Calculated properties

r²SCAN predicts that SnRhS in P2$_1$/c (at 600 K) has a κ$_L$ of 6.7 W/m·K, a lattice contribution to thermal conductivity in the isotopically pure limit of 6.8 W/m·K, a lattice thermal conductivity κ$_L$ for 100 nm grains of 3.9 W/m·K, a thermal diffusivity α (lattice only) of 3.1 mm²/s, an isochoric heat capacity per unit volume of 2.16 MJ/(m³ K) and a C$_v$-weighted anharmonic phonon linewidth as % of frequency of 1.5.
r²SCAN predicts that Zr$_4$AlN$_3$ in P6$_3$/mmc has an EFG V$_{zz}$ (Al) of -4.93 ×10²¹ V/m², a (V$_{xx}$ − V$_{yy}$)/V$_{zz}$ at the Al site of 0.00, a magnitude of the Al quadrupole coupling constant of 17.5 MHz and a highest ν$_{NQR}$(Al) of 5.24 MHz.
r²SCAN gives IrRhNbTa in I-4m2 a ratio of absorption cross-section to particle volume for a small sphere suspended in water at wavelengths of 400 to 700 nm of 8.8 μm²/μm³ and a ratio of absorption cross-section to particle volume for a small sphere suspended in water at wavelengths of 700 to 1350 nm of 6.5 μm²/μm³.
r²SCAN predicts that Au$_4$Ag$_2$Sr$_3$ in C2/m has an occupation n_4d per Ag atom of 9.9, a DOS-weighted average of E − E$_F$ over occupied Ag 4d states of -4.87 eV, an occupation n_5d per Au atom of 9.8 and a DOS-weighted average of E − E$_F$ over occupied Au 5d states of -4.51 eV.
r2SCAN+rVV10 gives Ca$_2$Sr$_2$Sb$_2$O in I4/mmm (at 300 K) a frequency at 50% cumulative lattice thermal conductivity of 56 1/cm and a frequency at 90% cumulative lattice thermal conductivity of 182 1/cm.
r²SCAN gives a V$_{O}$ (q = 0) center in olivine-type beryllium aluminium oxide a change in total supercell magnetisation on introducing a vacancy of 0.00 μ_B.
r2SCAN+rVV10 gives AlGaMgTeSe$_3$ in P1 a modulus of elasticity in shear of 20.1 GPa, a Young's modulus of 51.4 GPa, a transverse contraction ratio of 0.28, a calculated density of 4.30 g/cm³, a bulk modulus of 37.8 GPa and an elastic anisotropy index Aᵁ of 1.4.
r²SCAN gives a neutral Se vacancy in Tl3ErSe3 in P21/m (Se-rich) an E$_f$ of 2.8 eV.
r2SCAN+rVV10 gives Cd$_3$GeBr$_8$ in R-3m a calculated minimum direct band gap of 3.53 eV.
r²SCAN predicts that Ru$_3$Fe in Pmmn has a bulk modulus of 269 GPa.
r2SCAN + SOC gives conduction-band electrons in VPbO$_3$Cl in Pnma a S (900 K, doping 1e+18 cm⁻³) of -768 uV/K, a S (900 K, doping 1e+19 cm⁻³) of -569 uV/K, a S (900 K, doping 1e+20 cm⁻³) of -371 uV/K and a S (900 K, doping 1e+21 cm⁻³) of -170 uV/K.
r2SCAN+rVV10 gives In2Ga2Te5Se in Cm (remark: doubtful: it includes the strain energy of another functional's geometry) an enthalpy of mixing ΔH$_{mix}$ from the Cmc21 end members InGaSe$_3$ and InGaTe$_3$ of 19.55 meV/atom.